Calculated properties

CuTh2(PO4)3 [C2/c] / HSE06 hybrid DFT / calculated Eg 4.89 eV
lanthanum palladium platinum germanide (La2Pd3PtGe4) [P-4m2] / r2SCAN meta-GGA / electric field gradient Vzz at La 1.91 ×10²¹ V/m² / asymmetry parameter of the electric field gradient at La 0.76 / absolute value of eQV_zz/h at the lanthanum nucleus 9.51 MHz / highest ν_NQR(La) 1.91 MHz
KZnB3O6 [P-1] / r2SCAN meta-GGA / K/G 1.83 / longitudinal wave velocity 5.32 km s⁻¹ / vt 2.99 km s⁻¹ / average elastic wave velocity vm 3.33 km s⁻¹ / characteristic Debye temperature Θ 430 K / amorphous limit of the lattice thermal conductivity 1.2 W/m·K
Tl2ZrI4Br2 [C2/m] / r2SCAN+rVV10 / Zr–Br nearest-neighbor distance 2.60 Å / Zr–I nearest-neighbor distance 2.87 Å / Tl–Br nearest-neighbor distance 3.38 Å
sapphire (alumina), Ca–F defect pair (Ca_Al–F_O) / PBE0 / trap level Et − Ev (+1/+2) 0.66 eV / trap level Et − Ev (0/+1) 1.06 eV / trap level Et − Ev (-2/0) 8.03 eV
manganese chromium oxide (Mn5CrO8) [C2/m] / r2SCAN+U / mass per unit volume 4.85 g cm⁻³ / E_hull (compound itself excluded from the hull) 12 meV per atom
Sr2ScO4 [I4/mmm] / SevenNet-0 (machine-learned potential) / softest optical mode frequency at q = 0 (negative if unstable) 69.79 cm-1
intermetallic Ag5Ga [C2/m] / r2SCAN meta-GGA / 400–700 nm absorption cross section per volume of a sphere in water in the small-particle limit 21 μm²/μm³ / 700–1350 nm absorption cross section per volume of a sphere in water in the small-particle limit 1.6 μm²/μm³
Co2Fe2PdPtNi2 [P2/m] / HSE06 hybrid DFT (remark: doubtful: it includes the strain energy of another functional's geometry) / energy of mixing ΔE_mix (reference states: CoFePdNi and CoFePtNi, both in space group P2/m) -0.906 meV per atom
In(101) in contact with LiYF4(112) / r2SCAN+rVV10 (remark: this method failed a lab check: a work of adhesion's change between two substrates) / work of separation (WoS) 0.30 J m⁻² / work of adhesion Wad (at most 2γ_metal) 0.30 J m⁻² / θc 114 °
K3P [P63/mmc] / r2SCAN+rVV10 shifted to the HSE06 gap / long-wavelength refractive index 2.45 / clamped-ion dielectric permittivity ε(∞) 6.01 / real part of the complex refractive index at 589 nm 2.92 / long-wavelength Δn 0.170 / Δn at 589 nm 0.106 / direct absorption onset at α = 1 μm⁻¹ 1.02 eV
NbNi4Ag [F-43m] / r2SCAN meta-GGA / CIELAB lightness 80 / a* coordinate in CIELAB color space 1 / color parameter b* 0.00 / C* 1
Cu2InGe [P21/m] / r2SCAN meta-GGA / electric field gradient Vzz at Cu -3.61 ×10²¹ V/m² / asymmetry parameter of the electric field gradient at Cu 0.80 / absolute value of eQV_zz/h at the copper nucleus 19.2 MHz / highest ν_NQR(Cu) 10.6 MHz / electric field gradient Vzz at In -4.54 ×10²¹ V/m² / asymmetry parameter of the electric field gradient at In 0.42
SnSiSe3 [Ibam] / rev-vdW-DF2 / mass per unit volume 4.30 g cm⁻³ / E_hull (compound itself excluded from the hull) 54 meV per atom
zirconium tantalum aluminum carbide (Zr2Ta4Al3C3) [C2/c] / r2SCAN meta-GGA / elastic stiffness constant C44 117 GPa / elastic stiffness constant C55 117 GPa / elastic stiffness constant C66 123 GPa / elastic stiffness constant C15 0.5 GPa / elastic stiffness constant C25 0.3 GPa / elastic stiffness constant C35 1.2 GPa
potassium neodymium telluride (KNdTe2) [R-3m], at T = 300 K / r2SCAN+rVV10 / 100 × F_cubic/F_harmonic at classical thermal displacements 23 / 4ph percentage of the scattering rate of heat-carrying modes 12 / tunnelling contribution as a percentage of thermal conductivity 3
amorphous Si69B31 oxynitride with 15% N / r2SCAN+rVV10 (remark: a learned potential made the glass; the cells have voids) / harmonic heat capacity at 500 K 1.03 kJ/(kg K) / harmonic heat capacity at 600 K 1.11 kJ/(kg K)
Sc2O2Te [I4/mmm] / HSE06 + spin-orbit coupling / undoped electrical conductivity over relaxation time at 300 K 0.00030 ×10¹⁸ per Ω m s / undoped electrical conductivity over relaxation time at 600 K 0.13 ×10¹⁸ per Ω m s / undoped electrical conductivity over relaxation time at 900 K 1.1 ×10¹⁸ per Ω m s
monoclinic hafnium oxide, Ca–vacancy defect pair (Ca_Hf–Vac_O) / PBE0 / acceptor ionization energy (-1/0) 4.68 eV / trap level Et − Ev (-2/-1) 5.32 eV
VW2Te2Se4 [P3m1] / r2SCAN+rVV10 / magnitude of the V spin magnetic moment with spin-orbit coupling 1.04 μB / total spin mag. moment incl. SO coupling 1.00 μB per formula unit
half-Heusler NiZnSb / r2SCAN meta-GGA / r2SCAN square-wire resistivity ρ (w = 8 nm, T = 300 K) 18.2 μΩ-cm
zirconium niobium silicide (ZrNb2Si) [Cmcm] / r2SCAN meta-GGA / average partial charge on zirconium by Bader partitioning 1.24 e / average partial charge on niobium by Bader partitioning 0.21 e / average partial charge on silicon by Bader partitioning -1.65 e
Al(TeO3)F [P2_1/c] / HSE06 hybrid DFT / calculated Eg^dir 5.48 eV / calculated SOC-corrected band gap 5.36 eV / calculated smallest direct gap including spin–orbit coupling (SOC) 5.38 eV
Ta2AlC MAX phase [P63/mmc] / optB88-vdW / elastic stiffness coefficient c33 323 GPa / elastic stiffness coefficient c44 150 GPa / elastic stiffness coefficient c66 109 GPa